According to r²SCAN + spin-orbit coupling, conduction-band electrons in holmium oxychloride (space group P4/nmm) has a Seebeck coefficient at 900 K and a carrier concentration of 1e+18 cm⁻³ of -709 uV/K, a Seebeck coefficient at 900 K and a carrier concentration of 1e+19 cm⁻³ of -512 uV/K, a Seebeck coefficient at 900 K and a carrier concentration of 1e+20 cm⁻³ of -321 uV/K and a Seebeck coefficient at 900 K and a carrier concentration of 1e+21 cm⁻³ of -177 uV/K. At the HSE06 + spin-orbit coupling level, p-type carriers in magnesium hafnate (space group R3̄) shows a Seebeck coefficient at 900 K and a carrier concentration of 1e+18 cm⁻³ of 901 uV/K, a Seebeck coefficient at 900 K and a carrier concentration of 1e+19 cm⁻³ of 703 uV/K, a Seebeck coefficient at 900 K and a carrier concentration of 1e+20 cm⁻³ of 505 uV/K and a Seebeck coefficient at 900 K and a carrier concentration of 1e+21 cm⁻³ of 306 uV/K. According to HSE06 + spin-orbit coupling, holes in BaAlTaO5 (space group C2/c) has a Seebeck coefficient at 900 K and a carrier concentration of 1e+18 cm⁻³ of 817 uV/K, a Seebeck coefficient at 900 K and a carrier concentration of 1e+19 cm⁻³ of 618 uV/K, a Seebeck coefficient at 900 K and a carrier concentration of 1e+20 cm⁻³ of 420 uV/K and a Seebeck coefficient at 900 K and a carrier concentration of 1e+21 cm⁻³ of 223 uV/K. According to r²SCAN + spin-orbit coupling, p-type carriers in Bi₃SbS₆ (space group P2₁/m) (remark: The undoped crystal's own electrons and holes change the coefficient by 10 μV/K or more up to 10¹⁹ per cm³ at 900 K, and the second set's often at heavier doping and lower temperature too. Those values, of which some even have their sign reversed, hang on the gap, and on giving electrons and holes the same relaxation time. r2SCAN usually makes a gap too narrow. HSE06 gives these bands a gap of 1.19 eV) has a Seebeck coefficient at 900 K and a carrier concentration of 1e+18 cm⁻³ of -77 uV/K, a Seebeck coefficient at 900 K and a carrier concentration of 1e+19 cm⁻³ of 512 uV/K, a Seebeck coefficient at 900 K and a carrier concentration of 1e+20 cm⁻³ of 359 uV/K and a Seebeck coefficient at 900 K and a carrier concentration of 1e+21 cm⁻³ of 168 uV/K. At the HSE06 + spin-orbit coupling level, electrons in Mg2HgZnS4 (space group I-42m) shows a Seebeck coefficient at 900 K and a carrier concentration of 1e+18 cm⁻³ of -451 uV/K, a Seebeck coefficient at 900 K and a carrier concentration of 1e+19 cm⁻³ of -258 uV/K and a Seebeck coefficient at 900 K and a carrier concentration of 1e+20 cm⁻³ of -99 uV/K. According to r²SCAN + spin-orbit coupling, electrons in C16H11Cl4CsO6 (space group P-1) has a Seebeck coefficient at 900 K and a carrier concentration of 1e+18 cm⁻³ of -747 uV/K, a Seebeck coefficient at 900 K and a carrier concentration of 1e+19 cm⁻³ of -549 uV/K, a Seebeck coefficient at 900 K and a carrier concentration of 1e+20 cm⁻³ of -350 uV/K and a Seebeck coefficient at 900 K and a carrier concentration of 1e+21 cm⁻³ of -148 uV/K. At the r²SCAN + spin-orbit coupling level, p-type carriers in BeZnGe₂As₄ (space group I4̄2m) (remark: The undoped crystal's own electrons and holes change the coefficient by 10 μV/K or more up to 10¹⁹ per cm³ at 300 K, up to 10²⁰ at 600 K and up to 10²⁰ at 900 K, and the second set's often at heavier doping and lower temperature too. Those values, of which some even have their sign reversed, hang on the gap, and on giving electrons and holes the same relaxation time. r2SCAN can close a real gap. HSE06 gives these bands a gap of 0.37 eV) shows a Seebeck coefficient at 900 K and a carrier concentration of 1e+18 cm⁻³ of -46 uV/K, a Seebeck coefficient at 900 K and a carrier concentration of 1e+19 cm⁻³ of -11 uV/K, a Seebeck coefficient at 900 K and a carrier concentration of 1e+20 cm⁻³ of 176 uV/K and a Seebeck coefficient at 900 K and a carrier concentration of 1e+21 cm⁻³ of 103 uV/K. At the r²SCAN + spin-orbit coupling level, holes in CaGa2Se2S2 (space group Cccm) shows a Seebeck coefficient at 900 K and a carrier concentration of 1e+18 cm⁻³ of 688 uV/K, a Seebeck coefficient at 900 K and a carrier concentration of 1e+19 cm⁻³ of 490 uV/K, a Seebeck coefficient at 900 K and a carrier concentration of 1e+20 cm⁻³ of 295 uV/K and a Seebeck coefficient at 900 K and a carrier concentration of 1e+21 cm⁻³ of 123 uV/K. At the HSE06 + spin-orbit coupling level, holes in SiO2 (space group Cmc21) (remark: The holes are so heavy that they may hop rather than move in bands, which the calculation assumes) shows a Seebeck coefficient at 900 K and a carrier concentration of 1e+18 cm⁻³ of 806 uV/K, a Seebeck coefficient at 900 K and a carrier concentration of 1e+19 cm⁻³ of 608 uV/K, a Seebeck coefficient at 900 K and a carrier concentration of 1e+20 cm⁻³ of 409 uV/K and a Seebeck coefficient at 900 K and a carrier concentration of 1e+21 cm⁻³ of 213 uV/K. According to r²SCAN + spin-orbit coupling, conduction-band electrons in CoPdP (space group P4/nmm) (remark: The undoped crystal's own electrons and holes change the coefficient by 10 μV/K or more up to 10²¹ per cm³ at 300 K, up to 10²¹ at 600 K and up to 10²¹ at 900 K, and the second set's often at heavier doping and lower temperature too. Those values hang on the overlap, and on giving electrons and holes the same relaxation time. r2SCAN can close a real gap. HSE06 gives these bands no gap) has a Seebeck coefficient at 900 K and a carrier concentration of 1e+18 cm⁻³ of -32 uV/K, a Seebeck coefficient at 900 K and a carrier concentration of 1e+19 cm⁻³ of -32 uV/K, a Seebeck coefficient at 900 K and a carrier concentration of 1e+20 cm⁻³ of -34 uV/K and a Seebeck coefficient at 900 K and a carrier concentration of 1e+21 cm⁻³ of -46 uV/K. At the r²SCAN + spin-orbit coupling level, holes in beta-CdP2 (space group P43212) shows a Seebeck coefficient at 900 K and a carrier concentration of 1e+18 cm⁻³ of 746 uV/K, a Seebeck coefficient at 900 K and a carrier concentration of 1e+19 cm⁻³ of 548 uV/K, a Seebeck coefficient at 900 K and a carrier concentration of 1e+20 cm⁻³ of 350 uV/K and a Seebeck coefficient at 900 K and a carrier concentration of 1e+21 cm⁻³ of 157 uV/K. According to HSE06 + spin-orbit coupling, conduction-band electrons in sodium orthosilicate (space group P1̄) has a Seebeck coefficient at 900 K and a carrier concentration of 1e+18 cm⁻³ of -541 uV/K, a Seebeck coefficient at 900 K and a carrier concentration of 1e+19 cm⁻³ of -344 uV/K and a Seebeck coefficient at 900 K and a carrier concentration of 1e+20 cm⁻³ of -161 uV/K.